First-principles data

We ran r2SCAN + spin-orbit coupling on O4Pb3 in #55 and found that its undoped electrical conductivity over relaxation time at 600 K is 1.4e-05 ×10¹⁸ per Ω m s and its undoped electrical conductivity over relaxation time at 900 K is 0.0017 ×10¹⁸ per Ω m s. We ran r2SCAN+rVV10 on PtSe5Ta in #63 and found that its interlayer d-spacing of the bulk is 6.35 Å and its shortest interlayer contact is 3.79 Å. When Al8CoLa2 in #123 is calculated with r2SCAN, the mean atoms-in-molecules (AIM) basin volume for La is 21.8 Å³, the mean atoms-in-molecules (AIM) basin volume for Co is 28.2 Å³ and the mean atoms-in-molecules (AIM) basin volume for Al is 18.1 Å³. When ordered Hf0.5Zr0.5V5 in #12 (+0.8% (001) biaxial strain) is calculated with r2SCAN, the longest Zr–neighbour distance in the first coordination sphere is 3.121 Å and the relative change in the (001) interplanar spacing is -1.073 %. We ran r2SCAN on MnCoNiAl in F-43m and found that its bare Drude plasma energy is 5.53 eV, its ħω of the lowest plasmon is 16.40 eV, its solar absorptance at zero transmittance is 48 %, its visible light transmittance of a 10 nm film is 22 % and its mean imaginary part of the interband dielectric function from 800 to 2500 nm is 6.1. When NbZn4 in #74 is calculated with r2SCAN, the volume per atom is 14.8 Å^3/atom. We ran vdW-DF-cx+U+SOC on a two-dimensional crystal of Br2Co in #164 (4-layer) and found that its surface EA is 4.53 eV. When C14H16O8S in P21 is calculated with HSE06, the calculated min. direct gap is 5.02 eV and the calculated Eg (with SOC) is 5.02 eV.